Task: estimate the DFT (r2SCAN) result for Li2AgIn [F-43m, No. 216].
Answer: root-mean-square Fermi velocity 1.11 ×10⁶ m/s, ħω_ln 12 meV, Allen–Dynes root-mean-square phonon frequency ω_2 21 meV, product λ⟨ω²⟩ of electron-phonon coupling strength and mean-square phonon energy 170 meV², λ-weighted median phonon energy 12 meV and phonon cutoff energy 44 meV